DFT results

## ordered Cs0.25Rb0.75Br2 [Cm]
DFT-r2SCAN results
lowest zone-centre optic mode frequency (negative when imaginary): 15.81 1/cm
direction-averaged optical dielectric constant: 3.473
isotropically averaged refractive index n(λ → ∞): 1.863